According to PBEsol, harmonic, cubic TiC has a PBEsol first phonon gap edge ratio (upper/lower, 1 if gapless) of 1.15, an E$_{ZPE}$ from PBEsol phonons of 84.7 meV per atom, a harmonic lattice entropy at 298 K from PBEsol phonons of 24.0 J/(mol K) and a C$_V$ per unit volume at 298 K from PBEsol harmonic phonons of 2.82 MJ/(m³·K). Measurements on TiC (Fm-3m) find a standard entropy of 24.2 J/(mol K) (298 K). At the PBEsol, harmonic level, Ni (P6$_3$/mmc) shows a PBEsol first phonon gap edge ratio (upper/lower, 1 if gapless) of 1, an E$_{ZPE}$ from PBEsol phonons of 39.4 meV per atom and a harmonic lattice entropy at 298 K from PBEsol phonons of 26.6 J/(mol K). In experiments on Ni (α), the standard entropy is 29.9 J/(mol K) (298 K). At the PBEsol, harmonic level, CeNiTl (P$\bar{6}$2m) (element: Ni) shows a PBEsol first phonon gap edge ratio (upper/lower, 1 if gapless) of 1.26, an E$_{ZPE}$ from PBEsol phonons of 19.8 meV per atom, a harmonic lattice entropy at 298 K from PBEsol phonons of 131.7 J/(mol K), a PBEsol nickel phonon band center of 126 cm^-1, a PBEsol ⟨F⟩ of Ni of 59 N/m and a PBEsol rms displacement of Ni along one axis at 0 K of 0.0508 Å. According to PBEsol, harmonic, ZrFe$_4$P$_2$ (P4$_2$/mnm) (remark: relaxed again to a volume 9% smaller than its try's) has a PBEsol first phonon gap edge ratio (upper/lower, 1 if gapless) of 1.09, an E$_{ZPE}$ from PBEsol phonons of 50.0 meV per atom, a harmonic lattice entropy at 298 K from PBEsol phonons of 156.1 J/(mol K) and a C$_V$ per unit volume at 298 K from PBEsol harmonic phonons of 3.06 MJ/(m³·K). According to PBEsol, harmonic, orthorhombic CaVO$_3$ (element: O) has a PBEsol first phonon gap edge ratio (upper/lower, 1 if gapless) of 1, an E$_{ZPE}$ from PBEsol phonons of 65.6 meV per atom, a harmonic lattice entropy at 298 K from PBEsol phonons of 89.5 J/(mol K), a PBEsol oxygen phonon band center of 423 cm^-1, a PBEsol ⟨F⟩ of O of 191 N/m and a PBEsol rms displacement of O along one axis at 0 K of 0.0548 Å. According to PBEsol, harmonic, Li$_5$Sr$_2$Mg$_2$O$_2$F$_9$ (P4mm) has a PBEsol first phonon gap edge ratio (upper/lower, 1 if gapless) of 1, an E$_{ZPE}$ from PBEsol phonons of 55.0 meV per atom, a harmonic lattice entropy at 298 K from PBEsol phonons of 418 J/(mol K) and a C$_V$ per unit volume at 298 K from PBEsol harmonic phonons of 3.19 MJ/(m³·K). According to PBEsol, harmonic, Ac$_3$Zn$_2$Si$_4$ (C2/m) (element: Zn) has a PBEsol first phonon gap edge ratio (upper/lower, 1 if gapless) of 1.1, an E$_{ZPE}$ from PBEsol phonons of 32.7 meV per atom, a harmonic lattice entropy at 298 K from PBEsol phonons of 306.9 J/(mol K), a PBEsol zinc phonon band center of 149 cm^-1, a PBEsol ⟨F⟩ of Zn of 104 N/m and a PBEsol rms displacement of Zn along one axis at 0 K of 0.0451 Å. At the PBEsol, harmonic level, monoclinic HfO$_2$ shows a PBEsol first phonon gap edge ratio (upper/lower, 1 if gapless) of 1, an E$_{ZPE}$ from PBEsol phonons of 67.4 meV per atom, a harmonic lattice entropy at 298 K from PBEsol phonons of 57.0 J/(mol K) and a C$_V$ per unit volume at 298 K from PBEsol harmonic phonons of 2.752 MJ/(m³·K). When it is measured, the standard entropy is 14.18 cal/(mol K) (monoclinic, 298 K). According to PBEsol, harmonic, Sc$_3$SeS$_2$ (Immm) has a PBEsol first phonon gap edge ratio (upper/lower, 1 if gapless) of 1, an E$_{ZPE}$ from PBEsol phonons of 37.8 meV per atom and a harmonic lattice entropy at 298 K from PBEsol phonons of 176.4 J/(mol K). At the PBEsol, harmonic level, Zn3BeTe4 (P-43m) (element: Te) shows a PBEsol first phonon gap edge ratio (upper/lower, 1 if gapless) of 1.14, an E$_{ZPE}$ from PBEsol phonons of 30.2 meV per atom, a harmonic lattice entropy at 298 K from PBEsol phonons of 299.2 J/(mol K), a PBEsol tellurium phonon band center of 115 cm^-1, a PBEsol ⟨F⟩ of Te of 126 N/m and a PBEsol rms displacement of Te along one axis at 0 K of 0.0391 Å.